Calculated properties

We ran r2SCAN on Y3Mg2Pd3 [P63/mcm] and found that its ε_2^inter(0.5 eV) is 69, its ε_2^inter(0.75 eV) is 65, its ε_2^inter(1 eV) is 52, its ε_2^inter(1.25 eV) is 33, its ε_2^inter(1.5 eV) is 19 and its ε_2^inter(2 eV) is 15. We ran r2SCAN on Zr5NbC6 [C2/m] and found that its ε_2^inter(3 eV) is 13 and its ε_2^inter(5 eV) is 10. We ran r2SCAN on Ba2IrPtSn4 [Amm2] and found that its ε_2^inter(3 eV) is 12 and its ε_2^inter(5 eV) is 7.7. We ran r2SCAN on TiTaW2 [F-43m] and found that its ε_2^inter(0.5 eV) is 62, its ε_2^inter(0.75 eV) is 17, its ε_2^inter(1 eV) is 11, its ε_2^inter(1.25 eV) is 9.6, its ε_2^inter(1.5 eV) is 11 and its ε_2^inter(2 eV) is 19. We ran r2SCAN on La2AgZn3Al4 [P-4m2] and found that its ε_2^inter(3 eV) is 15 and its ε_2^inter(5 eV) is 8.2. When Sc5Ni2Ir [I4/mcm] is calculated with r2SCAN, the ε_2^inter(0.5 eV) is 74, the ε_2^inter(0.75 eV) is 48, the ε_2^inter(1 eV) is 36, the ε_2^inter(1.25 eV) is 27, the ε_2^inter(1.5 eV) is 20 and the ε_2^inter(2 eV) is 17. We ran r²SCAN+rVV10 on Ti2Te3Se [Pm] and found that its ε_2^inter(3 eV) is 12 and its ε_2^inter(5 eV) is 5.7. When SrP2 [P21/m] is calculated with r2SCAN, the ε_2^inter(3 eV) is 5.3 and the ε_2^inter(5 eV) is 9.5. We ran r2SCAN on Rh6PdPt [P4/mmm] and found that its ε_2^inter(3 eV) is 15 and its ε_2^inter(5 eV) is 3.8. When Sc3Ru2Ge [P4/mmm] is calculated with r2SCAN, the ε_2^inter(0.5 eV) is 19, the ε_2^inter(0.75 eV) is 14, the ε_2^inter(1 eV) is 28, the ε_2^inter(1.25 eV) is 34, the ε_2^inter(1.5 eV) is 35 and the ε_2^inter(2 eV) is 18. We ran r2SCAN on CaAg9Bi2 [R-3m] and found that its ε_2^inter(3 eV) is 8.4 and its ε_2^inter(5 eV) is 4.6. We ran r²SCAN+rVV10 on Y6GeSb2Se3 [C2/m] and found that its ε_2^inter(0.5 eV) is 8.5, its ε_2^inter(0.75 eV) is 2.2, its ε_2^inter(1 eV) is 1.1, its ε_2^inter(1.25 eV) is 2.9, its ε_2^inter(1.5 eV) is 4.8 and its ε_2^inter(2 eV) is 7.5. When LaRu2AlC [Cmcm] is calculated with r2SCAN, the ε_2^inter(0.5 eV) is 46, the ε_2^inter(0.75 eV) is 31, the ε_2^inter(1 eV) is 35, the ε_2^inter(1.25 eV) is 32, the ε_2^inter(1.5 eV) is 25 and the ε_2^inter(2 eV) is 20. When CeMnSi2 [Cmcm] is calculated with r2SCAN, the ε_2^inter(0.5 eV) is 61, the ε_2^inter(0.75 eV) is 44, the ε_2^inter(1 eV) is 35, the ε_2^inter(1.25 eV) is 26, the ε_2^inter(1.5 eV) is 23 and the ε_2^inter(2 eV) is 19. We ran r2SCAN on Nb4Ga2C [Fd-3m] and found that its ε_2^inter(3 eV) is 18 and its ε_2^inter(5 eV) is 12. When AgIn [C2/m] is calculated with r2SCAN, the ε_2^inter(3 eV) is 8.1 and the ε_2^inter(5 eV) is 2.4.